First-principles data

When ZnGeN₂ (space group R-3m) is calculated with mBJ, the harmonic average of the effective mass of holes over crystal directions is 0.714 m_0.

When Mo₂CCl₂ (space group P-3m1) is calculated with r2SCAN+D4, the me* is 1.41 m_0.

We ran r2SCAN meta-GGA on CsCo₂P₂ (space group I4/mmm) and found that its enthalpy of formation is -0.57 eV per atom.

When Tc₂MnB₃ (space group Cmcm) is calculated with r2SCAN meta-GGA, the bulk elastic modulus is 290 GPa.

We ran r2SCANh on CsTlO2 (space group R-3m) and found that its enthalpy of formation is -1.01 eV per atom.

When Ta2W3 (space group R-3m) is calculated with PBE+rVV10L, the density of states N(E) averaged over approximately EF ± 0.2 eV is 0.417 states/eV per atom.

When KLaTe₂ (space group R-3m) is calculated with r2SCAN meta-GGA, the high-frequency dielectric constant is 5.57, the min ω_opt(Γ) is 86 cm⁻¹, the frequency of the highest optical mode at the Γ point (LO–TO splitting included) is 161 cm⁻¹ and the average frequency of the IR-active modes is 108 cm⁻¹.

When NaMgAs (space group P4/nmm) (-1% equibiaxial strain in (001)) is calculated with DFT (PBEsol), the lowest zone-centre optic mode frequency (negative when imaginary) is 91.52 cm⁻¹, the direction-averaged lattice contribution to the thermal conductivity at 300 K is 2.926 W m⁻¹ K⁻¹, the 300 K lattice thermal conductivity (LTC) transverse to the c axis is 3.509 W m⁻¹ K⁻¹, the phonon thermal conductivity along the c-axis at 300 K is 1.762 W m⁻¹ K⁻¹ and the orientation-averaged phonon thermal conductivity at 300 K for isotopically pure material is 2.984 W m⁻¹ K⁻¹.